G0W0 with the Bethe-Salpeter equation (from r2SCAN) predicts that cubic rubidium perchlorate has a calculated optical gap by G0W0 and the Bethe-Salpeter equation of 7.53 eV, an energy of the lowest direct exciton by G0W0 and the Bethe-Salpeter equation of 7.54 eV and a calculated binding energy of the exciton that the optical gap counts of 1.74 eV.